Compound	Space group	Functional	Remark	Magnetic moment [μB per formula unit]
PtCu2Y2Sr2BaO10	C2/m, monoclinic	r2SCAN+U	-	0.00
CuSc32Sb31	Im-3m, cubic	r²SCAN	-	10.55
VTiO3	R3c, rhombohedral	GGA-PBE	not the ground state	1.63
MgCs2Ge4	Imm2, orthorhombic	HSE06	-	0.00
chalcopyrite magnesium germanium arsenide	-	r2SCAN+rVV10	-	0.00
Al2Pr2Ge	Immm, orthorhombic	r²SCAN	4f moments left out	0.74
Y2ScRh3Ni6	C2/m	GGA-PBEsol	another spin order may be lower	2.04
ZrSrTeO6	P312, trigonal	r²SCAN	-	0.00
PdGd4O7	P-1, triclinic	r²SCAN	the magnetic order is undecided	7.00
PdK2C2	P-3m1, trigonal	r2SCAN+rVV10	-	0.00
Mn2B (dimanganese boride)	Cmcm, orthorhombic	r²SCAN	-	0.00
Sr-åkermanite (strontium magnesium disilicate)	-	r²SCAN	-	0.00